DFT results

At the r2SCAN level, Zr$_2$Sc$_2$N$_3$ [C2/m] shows a ρ × λ (worst axis) of 23.3 ×10⁻¹⁶ Ω m². According to PBEsol, TaSiGe [P4/nmm] (remark: without LO-TO splitting) has an ω$_{max}$(Γ) of 445 cm^-1. According to r2SCAN, Ga$_4$WTi$_5$ [P4/mmm] has an unscreened Drude plasma energy of 2.45 eV, a minimum unscreened plasma energy over polarizations of 1.35 eV, a lowest plasmon frequency of 18.17 eV, an opaque-surface solar absorptance α$_{sol}$ of 44 %, a visible light transmittance of a 10 nm film of 20 % and a hyperbolic spectral bandwidth Δ(ħω) of 0.00 eV. According to r2SCAN, Al$_3$Ir$_2$NiHf$_3$ [P$\bar{6}$2m] has a per-atom electron population of the occupied Al(3p) states of 2.4 and an Al 3p-band center vs. E$_F$ (occupied states) of -3.23 eV. At the B3LYP level, LaBaNaBr$_6$ [P3] shows a cell volume per atom of 32.5 A^3/atom. According to r2SCAN, Ac$_2$AsH$_3$ [C2/m] has a formation energy from the elements of -1.00 eV atom⁻¹. At the r2SCAN+U+rVV10 level, Mn$_3$Na$_2$Br$_8$ [R$\bar{3}$m] shows a convex hull distance ΔE$_{hull}$ of 21 meV per atom and a crystallographic density D$_x$ of 3.89 g/cm3. According to r2SCAN+U, Na3LaMn3O3(AsO4)3 [P63/m] has a magnetization M of 0.48 μB per atom. According to PBEsol, CdPdLa(10$\bar{1}$0) surface [P$\bar{6}$2m] (19.8-Å-thick slab) has a surface formation energy of 1.19 J/m2. At the r2SCAN shifted to the HSE06 gap level, cesium osmiamate [Pnma] shows a refractive index n$_a$ at 589 nm of 2.05, a n$_b$(589 nm) of 1.92 and a RI at 589 nm (along c) of 1.98. According to r2SCAN+rVV10, CuBr(110) (F$\bar{4}$3m) on a CuInS$_2$(110) (I$\bar{4}$2d) substrate has a work of separation of 0.804 J/m2, a minimum distance across the interface d$_{min}$ of 2.17 Å and a potential step due to the interface dipole of -0.444 eV. According to HSE06, InLa$_2$Rb$_3$S$_6$ [C2/m] has a calculated VBM–CBM gap of 2.95 eV.